With r2SCAN, we obtain for Bi2Mn2Te5 (P-3m1) a volume of the unit cell (Z = 1) of 281.5 Å³.

Calculations on cubic In₄BiSb₃ (P4̄3m) with MACE-MPA-0 (machine-learned potential) yield a volume of the unit cell of 295.1 Å³, a number of formula units Z of 1 and a volume per atom of 36.89 Å³.